[DFT (r2SCAN)] LaMg10Pd2 in Fmmm, no. 69: mean Bader basin volume (La) = 28.8 Å³, mean Bader basin volume (Mg) = 14.3 Å³, mean Bader basin volume (Pd) = 44.0 Å³